Within r2SCAN, Ru6LaCaB4 in Pmmm, No. 47 is found to have an elastic stiffness constant C11 of 369 GPa, an elastic stiffness constant C12 of 141 GPa, an elastic stiffness constant C13 of 143 GPa, an elastic stiffness constant C22 of 345 GPa, an elastic stiffness constant C23 of 165 GPa and an elastic stiffness constant C33 of 336 GPa. Within r2SCAN, the (100) surface plane of In4PtPdBa2 in Amm2, No. 38 (half a layer of BaPd termination above In) is found to have a vacuum work function of 2.58 eV. Within r²SCAN+U, V2FeRaNa2O8 in C2/m, No. 12 is found to have a Weiss constant θ of 4.3 K. Ca12Sb3B4O12As in P6_3/mmc, No. 194 was studied in HSE06, where its calculated Eg (with SOC) equals 2.79 eV. In2AgSrGe in I4mm, No. 107 was studied in PET-MAD-S 1.6 (machine-learned potential), where its C44 equals 24.83 GPa and its Hill-averaged Poisson ratio equals 0.305. Within r²SCAN with HSE06 band edges, the interface between Ni2In and AlP(110) (remark: this method failed its lab check) is found to have an Ec − EF at the interface of 0.82 eV and an EF − Ev at the interface of 1.44 eV. Within r²SCAN+rVV10, Cu2SiTe3 in Cc is found to have a formation energy of -0.09 eV atom⁻¹. CrB-type GaLu was studied in r2SCAN, where its absorption cross section per unit volume of a small sphere in water from 400 to 700 nm equals 21 μm²/μm³ and its absorption cross section per unit volume of a small sphere in water from 700 to 1350 nm equals 6.6 μm²/μm³. Within r2SCAN, Mo3MnB4 in Pmm2 is found to have a volume per atom of 9.9 Å³/atom. Within r2SCAN, FeMn3V4 in Pmmm, No. 47 is found to have a mean ε2 over 800–2500 nm (interband only, no Drude term) of 26. Within r2SCAN, Zn6Pd5Rh in Cmmm, No. 65 is found to have a ρλ along the worst axis of 16.2 ×10⁻¹⁶ Ω m². InSc3 in Pm-3m, No. 221 was studied in SevenNet-0 (machine-learned potential), where its B0 equals 65 GPa. Within HSE06, MnK2Si4O10 in P-1, No. 2 is found to have a calculated smallest direct band-gap energy Eg,dir of 4.16 eV. Within the Bethe-Salpeter equation (on r²SCAN's bands, from HSE06's gap), HfGeBr4Cl2 in P1, No. 1 (gap: HSE06) is found to have a first optically allowed excitonic transition energy (using the HSE06 bandgap) of 2.92 eV. Within HSE06, the (01-11) surface plane of Hf2N2S in P-3m1, No. 164 (N termination above Hf, from the bulk band edges) is found to have a surface ionization potential (IP) of 5.60 eV. Within r²SCAN+D3, glassy Se61.5Te20.5Si18 (remark: a learned potential made the glass) is found to have a per-atom formation energy of -0.172 eV atom⁻¹. V2SrCs3F9 in P-3m1, No. 164 was studied in r²SCAN+U, where its magnetization M equals 0.00 μ_B/atom. Li3Sc3RhO8 in R-3m was studied in r2SCAN, where its volume per atom equals 10.6 Å³/atom. Within r2SCAN, D024 Pd3Ti in P6_3/mmc, No. 194 is found to have a plasma frequency along the a axis of 2.2 eV and a plasma frequency ωp along c of 2.6 eV. SnAuTlTe2 in P2/c, No. 13 was studied in r²SCAN+rVV10, where its density of states at the Fermi level equals 0.073 per eV per atom. A molybdenum atom occupying a tantalum lattice site in M'-TaGdO4 (12.5% Mo) was studied in HISS (remark: doubtful), where its calculated maximum bandgap in the neighbourhood of the Fermi energy equals 3.262 eV. FeSr2SbO6 in Fm-3m, No. 225 was studied in r²SCAN+U, where its maximum spin moment within an atomic sphere equals 4.00 μ_B. Within B3LYP, SnCu12Si5O18 in P1, No. 1 is found to have a calculated energy band gap of 2.47 eV. NaLa2C3O9F in P-6m2 was studied in PBEsol (remark: doubtful), where its directional harmonic mean hole mass ⟨1/mh*⟩⁻¹ equals 1.900 m0.